r²SCAN+rVV10 run on P63mc MgTe(10-10) on Fm-3m BaS(100) finished: work of separation W_sep = 0.568 J m⁻², shortest interatomic distance across the interface = 2.47 Å, interface dipole = 1.98 eV
r²SCAN+rVV10 run on MgSe₂(100) (Pa3̄) with a tin(IV) fluoride (001) (I4/mmm) overlayer finished: work of separation W_sep = 0.520 J m⁻², shortest interatomic distance across the interface = 1.95 Å, interface dipole = 2.01 eV